Simulation summary

Formula & Symmetry & Functional & Result \\
\hline
triclinic AgRe₈Te₈Se₈Cl₃₁ & P1 & HSE06+D3 & conventional cell volume (56 atoms) 1466 Å³ \\
Ca4Ta2O9 & P-3c1 & DFT-r2SCAN & unit cell volume (Z = 2) 403.2 Å³ \\